HSE predicts that a Si-for-B substitution in beta-potassium tetrahydridoborate has a charge-state transition level (+1/0) referenced to the VBM of 5.26 eV, a charge-state transition level (+1/0) under the CBM of 2.14 eV, a charge-state transition level (0/-1) referenced to the VBM of 5.54 eV and a charge-state transition level (0/-1) under the CBM of 1.86 eV. r²SCAN+rVV10 with HSE06 band edges gives a Se interstitial in CuSe₃ThTl (Cmcm) (remark: further charges may be stable) a charge-state transition level (0/-2) referenced to the VBM of 1.86 eV and a charge-state transition level (0/-2) under the CBM of 0.40 eV. HSE gives Mn on Li's site in LiBO2 (I-42d) a charge-state transition level (-2/-3) referenced to the VBM of 8.27 eV, a charge-state transition level (-2/-3) under the CBM of 0.94 eV, a charge-state transition level (-3/-4) referenced to the VBM of 9.20 eV and a charge-state transition level (-3/-4) under the CBM of 0.01 eV. r²SCAN predicts that a Ca-for-Hf substitution paired with a Sc-for-Hf substitution in monoclinic hafnium(IV) oxide (P2₁/c) (remark: the host may rearrange around Ca_Hf–Sc_Hf(-1)) has a charge-state transition level (-1/-3) referenced to the VBM of 0.81 eV. r²SCAN predicts that Ge on Ga's site next to Li on Ga's site in wurtzite GaN (P63mc) has a charge-state transition level (+1/0) referenced to the VBM of -0.07 eV and a charge-state transition level (0/-1) referenced to the VBM of 0.36 eV. HSE gives an Y interstitial in T-yttrium orthoniobate a charge-state transition level (+3/+2) referenced to the VBM of 3.33 eV and a charge-state transition level (+3/+2) under the CBM of 2.12 eV. HSE gives a vacancy on the Ru sublattice in P₄RuSi₄ (P1) (remark: further charges may be stable) a charge-state transition level (0/-1) referenced to the VBM of 1.24 eV, a charge-state transition level (0/-1) under the CBM of 1.00 eV, a charge-state transition level (-1/-2) referenced to the VBM of 1.55 eV and a charge-state transition level (-1/-2) under the CBM of 0.69 eV.